First-principles data

monoclinic ordered Hf₀.₅Ti₁.₅CoAu [No. 8], at 5 GPa | r²SCAN | longest distance from Au to its first shell of neighbours: 2.828 Å | change in volume: -3.099 %
orthorhombic AuRb₂Cl [No. 63], ε_[010] = -1.2%, uniaxial | HSE | longest distance from Au to its first shell of neighbours: 3.011 Å | mean transverse strain: 0.281 %